Simulation summary

[r²SCAN+rVV10] Ba8Rh3S (space group R-3m, rhombohedral): single-layer thickness (outermost atoms, center to center) = 3.37 Å, layer strain upon isolation from the bulk = 0.2 %, bulk interlayer spacing = 7.31 Å, shortest interatomic distance between layers = 4.82 Å
[r²SCAN+rVV10] PtGeF6 (space group C2/m, monoclinic): single-layer thickness (outermost atoms, center to center) = 2.71 Å, bulk interlayer spacing = 4.21 Å, shortest interatomic distance between layers = 2.78 Å
[r²SCAN+rVV10] Cr2ZrO8 (space group P-3m1): single-layer thickness (outermost atoms, center to center) = 6.60 Å, layer strain upon isolation from the bulk = -0.8 %, bulk interlayer spacing = 5.33 Å, shortest interatomic distance between layers = 3.00 Å
[r²SCAN+rVV10] Ga2Te5 (space group Cmc21): single-layer thickness (outermost atoms, center to center) = 4.08 Å, bulk interlayer spacing = 6.78 Å, shortest interatomic distance between layers = 3.77 Å